Simulation summary

compound, symmetry, functional, remark, result
ThSbS, P4/nmm, DFT-r2SCAN, -, unit cell volume 151.3 Å³; number of atoms in the cell 6
Pd2GaSi, Fm-3m, DFT-PBEsol, -, unit cell volume (Z = 4) 224.8 Å³; volume per atom 14.05 Å³
Sr2AlGeRu2O10, Pc, r2SCAN+U, -, unit cell volume (32 atoms) 408.3 Å³
Pb7Si, P-4m2, TM, -, unit cell volume 305.4 Å³; number of formula units Z 1; volume per atom 38.17 Å³
CaNb2O6, C2/m, DFT-PBEsol, -, unit cell volume 245.3 Å³; number of formula units Z 2
ZrHf3O8, Cm, DFT-PBEsol, -, unit cell volume 341.3 Å³; number of atoms in the cell 24
Ta4GaTe3SeS4, R3m, DFT-HSE06, -, "unit cell volume (hexagonal axes, 39 atoms) 924.8 Å³; volume per atom 23.71 Å³"
MoFeIr2, Pmmm, AM05, not the ground state, unit cell volume (4 atoms) 54.35 Å³; volume per atom 13.59 Å³
MgGaF5, C222_1, r2SCAN+rVV10, -, unit cell volume (Z = 4) 302.7 Å³; volume per atom 10.81 Å³
Ba4Sn2Bi5, P2/m, DFT-r2SCAN, -, unit cell volume (Z = 1) 421.2 Å³
TaRh3, R-3m, DFT-HSE06, -, unit cell volume (hexagonal axes) 170.9 Å³; number of atoms in the cell 12
Li3Lu3Zn2Ag, P-62m, DFT-r2SCAN, -, unit cell volume 182.6 Å³; number of atoms in the cell 9; volume per atom 20.29 Å³
Ga4AlAs2Sb3, P1, PET-MAD-S 1.6+D3(BJ) (machine-learned potential), -, unit cell volume 259.6 Å³; number of atoms in the cell 10; volume per atom 25.96 Å³
RhVOF4, P-1, r2SCAN+U, -, unit cell volume 854.7 Å³; number of atoms in the cell 70; volume per atom 12.21 Å³
Zr3PdNiCuAl3, P-6, DFT-r2SCAN, -, unit cell volume 150.0 Å³; number of atoms in the cell 9
Mg4ZnSe5, C2/m, DFT-PBE, -, unit cell volume 411.7 Å³; number of formula units Z 2
NbPd7, C2/m, DFT-r2SCAN, -, unit cell volume (Z = 2) 241.8 Å³
RhCu2Be2, P2/m, DFT-r2SCAN, -, unit cell volume 104.3 Å³; number of atoms in the cell 10; volume per atom 10.43 Å³
Ti2V11, R-3m, DFT-r2SCAN, -, "unit cell volume (hexagonal axes, 39 atoms) 559.3 Å³; volume per atom 14.34 Å³"
Pd9AlSn2, P4/mmm, N12, -, unit cell volume 185.0 Å³; number of atoms in the cell 12
Cd2SnGeP2Sb2, C2, DFT-r2SCAN, -, unit cell volume (16 atoms) 453.0 Å³; volume per atom 28.31 Å³
MgZr2, C2/m, DFT-PBEsol, -, unit cell volume 136.0 Å³; number of formula units Z 2; volume per atom 22.66 Å³
BaAu2, P6/mmm, TPSS, -, unit cell volume (Z = 1) 83.73 Å³; volume per atom 27.91 Å³
scandium monotelluride (ScTe), P4/nmm, r2SCAN+rVV10, -, unit cell volume (Z = 2) 100.3 Å³
C2H14F4O5SeZr, P-1, HSE06+D3(BJ), -, unit cell volume (54 atoms) 516.6 Å³
NiAgIn2, Imm2, DFT-PBEsol, -, unit cell volume (Z = 2) 146.1 Å³; volume per atom 18.26 Å³
fcc copper, -, DFT-PBEsol, -, unit cell volume (4 atoms) 45.84 Å³
cubic zirconia, -, r2SCAN+D3(BJ)-ATM, -, unit cell volume (12 atoms) 131.2 Å³
Ba4Ag8SnBiAs6, I-42m, PET-OMat-S (machine-learned potential), -, unit cell volume (Z = 2) 1005 Å³
C8H10O4, P2_1, rVV10, -, unit cell volume (Z = 2) 365.8 Å³
Mn6Zn2CN, P4/mmm, DFT-r2SCAN, -, unit cell volume 125.3 Å³; number of atoms in the cell 10; volume per atom 12.53 Å³
Ca4PNBr2, P2/m, DFT-r2SCAN, -, unit cell volume 190.0 Å³; number of formula units Z 1